Task: estimate the r²SCAN with HSE06 band edges result for a Li dopant on a Zn site in Ag2Zn3F8 (C2/m) (site 2a at 0 0 0, in the growth that favours it most) (remark: further charges may be stable; Its formation energy is below zero at every Fermi level, so either the crystal takes up this defect in bulk, or a competing phase that would limit it isn't listed).
Answer: E_form (EF at midgap) -0.72 eV

Q: What does r2SCAN give for Mn2PdN (R-3m)?
A: The average Bader charge of Mn is 1.12 e, the average Bader charge of Pd is -0.65 e and the average Bader charge of N is -1.60 e.

Task: estimate the r2SCAN result for Sc4MoAl3 (I4/mmm).
Answer: Vzz at the Sc nucleus 1.79 ×10²¹ V/m², ηQ(Sc) 0.97, Sc quadrupolar coupling magnitude 9.51 MHz, highest NQR transition frequency for Sc 1.83 MHz, Vzz at the Mo nucleus -1.95 ×10²¹ V/m² and ηQ(Mo) 0.00

Q: What does r2SCAN give for K3DySi2O7 (P6_3/mcm) (remark: 4f levels left out)?
A: The energy above the convex hull is 0.0 meV per atom and the density ρ is 3.70 g cm⁻³.

Task: estimate the SevenNet-l3i5+D3(BJ) (machine-learned potential) result for CdSbO2F (P2_1/m) (-1% uniaxial strain along [010]).
Answer: V/N 16 Å3/atom

Task: estimate the r²SCAN+rVV10 with HSE06 band edges result for 1L-GaSe supported on Os(10-10) (remark: this method failed a lab check: a barrier's change between two contacts, against spectra).
Answer: n-type Schottky barrier 0.962 eV and p-type Schottky barrier 2.026 eV

Q: What does r2SCAN give for TaB (Cmcm) (at 300 K) (remark: metallic, and in good metals electrons carry most of the heat; the lattice part leaves out scattering by electrons, so may be too high)?
A: The electronic thermal conductivity from the Wiedemann–Franz law at 300 K is 81 W/(m·K), the lattice thermal conductivity is 150 W/(m·K), the isotopically pure κph is 160 W/(m·K), the lattice contribution to the thermal conductivity with 100 nm grains is 44 W/(m·K), the lattice component of thermal diffusivity is 56 mm²/s, the volumetric heat capacity at constant volume is 2.75 MJ/(m³ K) and the heat-capacity-weighted anharmonic phonon linewidth as a percentage of frequency is 0.20.

Q: What does r2SCAN give for MgAlF5·2H2O (Imma)?
A: The elastic tensor component C44 is 48.2 GPa, the elastic tensor component C55 is 45.6 GPa and the elastic tensor component C66 is 52.4 GPa.

Q: What does r²SCAN+rVV10 with HSE06 band edges give for BeO(10-10) [P6_3mc] on top of Ta2O5(110) [C2/c]?
A: The barrier height for holes going from BeO to Ta2O5 is -0.780 eV and the barrier height for electrons going from Ta2O5 to BeO is 4.13 eV.

Task: estimate the r2SCAN result for ZnBeSi2N4 (I-4).
Answer: V/N 9 Å3/atom

Q: What does r2SCAN give for K2BrClF8 (Immm)?
A: The NN Cl–F separation is 1.82 angstrom, the NN Br–F separation is 1.90 angstrom and the NN K–F separation is 2.76 angstrom.

Task: estimate the r2SCAN result for La2Ni3Si6 (Cmmm).
Answer: bulk modulus B 125 GPa